We ran HSE on the (110) surface plane of CuPtSb [F$\bar{4}$3m] (12.9 Å thick film) and found that its work function Φ is 4.81 eV. We ran r²SCAN on the (101) surface of Pd4S [P-421c] (ending in half a plane of Pd over Pd and 2 S) and found that its work function Φ is 4.93 eV. When the (110) surface plane of TmAl$_2$ [Fd$\bar{3}$m] (Al-terminated, with TmAl beneath) is calculated with r²SCAN, the work function Φ is 4.39 eV. We ran r²SCAN on the (310) surface plane of HfZr$_4$C$_4$ [I4/m] and found that its work function Φ is 3.39 eV. When the (010) surface plane of HfNb$_3$C$_2$N$_2$ [Cm] (7.7 Å thick film) is calculated with HSE, the work function Φ is 4.05 eV. We ran r2SCAN+rVV10 on the (10$\bar{1}$3) surface plane of Ti$_2$Nb$_3$Mo$_4$ [P$\bar{3}$m1] and found that its work function Φ is 4.66 eV. We ran r²SCAN on the (100) surface plane of Y$_5$Ge$_4$ [Cmce] and found that its work function Φ is 4.58 eV. When the (31-2) surface of PtAg2 [C2/m] is calculated with r2SCAN+rVV10, the work function Φ is 4.89 eV. When a slab model of the (100) surface of ScHfCu (around 8 angstroms thick, outermost copper swapped out for gold) is calculated with GGA-PBEsol, the work function Φ is 3.57 eV. When the (11$\bar{2}$0) surface plane of Mo$_3$MnGa$_2$C$_2$ [P3m1] (6.0 Å thick film) is calculated with HSE, the work function Φ is 3.99 eV. When the (10$\bar{1}$0) surface plane of PdPtSb$_2$ [P$\bar{3}$m1] (10.7 Å thick film) is calculated with GGA-PBEsol, the work function Φ is 4.56 eV. When the (10$\bar{1}$1) surface plane of hexagonal tungsten monocarbide (W-terminated, with C beneath) is calculated with r²SCAN, the work function Φ is 4.09 eV. Measurements on WC (P-6m2) find a work function of 3.6 eV (Richardson value, A = 2.7 A/cm2K2, thermionic emission). When the (010) surface of RuRhPtAl3 [Amm2] (8.3 Å film) is calculated with r2SCAN+SOC, the work function Φ is 4.87 eV. We ran r²SCAN on the (001) surface plane of Pd$_4$Ge [Cmmm] (terminated by a half layer of Pd, with Pd$_2$Ge beneath) and found that its work function Φ is 4.50 eV. When the (100) surface plane of NbIr$_2$Cu [I4/mmm] (5.9 Å thick film) is calculated with GGA-PBEsol, the work function Φ is 4.80 eV. We ran r²SCAN on the (10$\bar{1}$1) surface plane of MgB [R$\bar{3}$m] (terminated by a half layer of Mg, with Mg beneath) and found that its work function Φ is 3.42 eV. When the (001) surface plane of LaYNiPd [Amm2] (Y-terminated, with Ni beneath) is calculated with r²SCAN, the work function Φ is 2.79 eV. When the (0001) surface plane of Au$_2$NbVS$_4$ [P$\bar{6}$m2] (S-terminated, with V beneath) is calculated with r²SCAN, the work function Φ is 5.99 eV. When the (103) surface plane of BaPd$_2$InSn [P4/nmm] is calculated with r²SCAN, the work function Φ is 3.40 eV. When the (111) surface of HoPt2 [Fd-3m] (ending in Ho over Pt) is calculated with r²SCAN, the work function Φ is 3.89 eV. We ran r²SCAN on the (013) surface plane of HfMnAs [Pnma] and found that its work function Φ is 3.85 eV. When the (001) surface plane of HfGe [Cmcm] (9.6 Å thick film) is calculated with HSE, the work function Φ is 3.54 eV. When the (010) surface of TiFeAl [Cmcm] is calculated with GGA-PBEsol, the work function Φ is 4.31 eV. We ran GGA-PBEsol on a slab model of the (100) surface of CaNi$_2$Ga$_2$ (around 8 angstroms thick, outermost calcium swapped out for strontium) and found that its work function Φ is 3.63 eV.